{"formula": "Ag2O3Te", "sg": "P2_1/c", "xc": "HSE06 with spin-orbit coupling where it matters, averaged at 300 K, over all directions", "average effective mass of holes with the HSE06 hybrid functional [m0]": 3.09}